Task: estimate the r2SCAN result for boron monosulfide [#148].
Answer: enthalpy of formation -0.41 eV per atom

Task: estimate the r2SCAN result for GaLi₅Ge₂O₈ [#4].
Answer: enthalpy of formation -2.14 eV per atom

Q: What does MACE-MPA-0 (machine-learned potential) give for Nb6PdGa [P-3]?
A: The enthalpy of formation is -0.20 eV per atom.

Q: What does r²SCAN+rVV10 give for AgS2Cl [C2/m]?
A: The enthalpy of formation is -0.30 eV per atom.

Task: estimate the r²SCAN+rVV10 result for SiSe₃ [#7].
Answer: enthalpy of formation -0.35 eV per atom

Task: estimate the PBEsol result for LiGaSTe [Cc].
Answer: enthalpy of formation -0.80 eV per atom

Q: What does r2SCAN give for AlIn₄Mg₂Ba [#166]?
A: The enthalpy of formation is -0.22 eV per atom.

Q: What does r2SCAN give for AlAuCu₂ [#119]?
A: The enthalpy of formation is -0.24 eV per atom.